Computed values

Q: What does r²SCAN+U give for NaLi2Cu(CO3)(PO4) (space group P21/m)?
A: The net moment is 0.00 μB/formula unit.